First-principles data

Crystal & Symmetry & Case & Functional & Remark & Result \\
\hline
Ti$_3$Rh & Cmcm & - & r²SCAN & - & formation energy -0.47 eV/atom \\
CsK$_2$Br$_3$ & P-3m1 & - & r2SCAN+rVV10 & - & electron density of states mass 0.39 m_e; effective density of conduction states at 300 K 6.1e+18 per cm³; distance to the next conduction band 1.23 eV; hole mass 3.7 m_e; hole density of states mass 4.3 m_e; effective density of valence states at 300 K 2.2e+20 per cm³ \\
Cu$_3$In & Pm-3m & lattice parameters set to Cu$_3$Al values & OFR2 & - & density of states within about 0.2 eV of the Fermi level 0.259 states/eV per atom; mean Fermi velocity 12.13 10⁵ m/s \\
CsK$_2$Np$_3$S$_8$ & Pc & - & r2SCAN+rVV10 shifted to the HSE06 gap & - & theoretical onset above band gap 0.15 eV; onset of direct absorption at 10 per μm 1.81 eV; direct absorption at 589 nm 13 per μm; efficiency of an ideal solar cell 0.5 μm thick by direct absorption 28.1 % \\
CsKIrF6 & P312 & - & r²SCAN & - & electrons per atom (filled shells, F 2p) 5.6; band centre from the valence band top (filled shells, F 2p) -4.40 eV \\
Nb$_4$GaC$_2$As & P-6m2 & - & r²SCAN & - & colour CIELAB (L*) 77; colour CIELAB (a*) -3; colour CIELAB (b*) 1; colour CIELAB (C*) 3 \\
CaY$_2$Au$_3$ & P4/mmm & - & PET-MAD-S 1.6 (machine-learned potential) & - & volume 23.5 Å³/atom \\
MgIn$_2$Al & I-4m2 & - & r²SCAN & - & field gradient Vzz (Mg) -0.13 ×10²¹ V/m²; field gradient's asymmetry (Mg) 0.00; quadrupole coupling size (Mg) 0.631 MHz; highest NQR line (Mg) 0.189 MHz; field gradient Vzz (Al) -0.09 ×10²¹ V/m²; field gradient's asymmetry (Al) 0.00 \\
Ca2Pd6SiP & Pmmn & - & r²SCAN & - & field gradient Vzz (Ca) 0.28 ×10²¹ V/m²; field gradient's asymmetry (Ca) 0.48; quadrupole coupling size (Ca) 0.272 MHz; highest NQR line (Ca) 0.057 MHz; field gradient Vzz (Si) -4.68 ×10²¹ V/m²; field gradient's asymmetry (Si) 0.08 \\
Bi$_3$B$_5$O$_{12}$ & Pnma & spin-paired calculation & HSE06+D3 & - & formation energy -2.08 eV/atom \\
SrAuSi & P6$_3$/mmc & - & GGA-PBEsol & - & density of states within about 0.2 eV of the Fermi level 0.686 states/eV per atom; shear modulus (Hill average) 32.96 GPa; Young's modulus (Hill average) 85.31 GPa; elastic constant C11 141.1 GPa; elastic constant C12 72.37 GPa; elastic constant C13 37.38 GPa \\
Mn5Fe2Ni3 & P4/mmm & (110) surface, 8.1 Å film & GGA-PBEsol & doubtful & density of states within about 0.2 eV of the Fermi level 0.879 states/eV per atom; spin polarisation near the Fermi level 9.77 %; largest spin moment on one atom 3.692 μB \\
KYbS2 & R-3m & - & r²SCAN & - & bulk modulus 45 GPa \\
GaSnBr$_3$ & R3c & - & r2SCAN+rVV10 & - & electron mass (in the ab plane) 1.0 m_e; electron mass (along c) 1.1 m_e \\
Ti4VMn & C2/m & - & r2SCAN+SOC & - & orbital moments (spins along b, V) -0.019 μB \\
rhombohedral BiAlO$_3$ & - & missing oxygen atom, growth conditions giving the lowest defect formation energy & r2SCAN with HSE06 band edges & - & formation energy with Fermi level at valence band top (charge +2) -2.84 eV; formation energy with Fermi level at valence band top (charge +1) 0.28 eV; formation energy with Fermi level at valence band top (charge 0) 3.11 eV; formation energy with Fermi level at valence band top (charge -1) 7.22 eV; formation energy with Fermi level at valence band top (charge -2) 10.94 eV; formation energy with Fermi level at valence band top (charge -3) 15.27 eV \\
Ga5N2As3 & R3m & - & GGA-PBEsol & - & lowest optical phonon at the zone centre (negative if imaginary) 44.65 cm⁻¹ \\
Zr$_{10}$CoSb$_5$ & I422 & - & r²SCAN & - & log moment slope with log volume 0.82; hydrostatic bulk modulus 117 GPa \\
monoclinic hafnium oxide & - & substitutional niobium impurity at the hafnium site neighboring a substitutional barium impurity at the hafnium site & HSE & the host may rearrange around Ba_Hf–Nb_Hf(+1) & net spin moment (charge +1) 0 μB \\
ZnTiNb2O8 & C2/c & (22-1) surface & r²SCAN & - & surface energy 0.93 J/m2 \\
Co2PtNiAlSi & I212121 & -0.5% biaxial strain in the (100) plane & PET-OMAD-S (machine-learned potential) & - & lowest optical phonon at the zone centre (negative if imaginary) 84.67 cm⁻¹ \\
BaZnSe$_2$ & Pnma & - & r2SCAN+rVV10 and r2SCAN & - & electron Frohlich coupling 1.92; electron polaron binding 42 meV; electron polaron mass 0.76 m_e; mean longitudinal polar phonon 22 meV \\
MnFeAl (11-20) & P6$_3$/mmc & - & r²SCAN & perhaps lowered by a distortion & surface energy 1.92 J/m2 \\
ordered Mg$_{0.75}$Hg$_{0.25}$S & Cmmm & - & r²SCAN & - & lowest optical phonon at the zone centre (negative if imaginary) 63.61 cm⁻¹ \\